First-principles data

Q: What does MS1 give for Co3Y2Zn (space group R-3m) (remark: doubtful: it relaxed to a cell whose proportions differ from the given one's by over 8%; another spin order may be lower)?
A: The net magnetic moment is 3.75 μB per formula unit.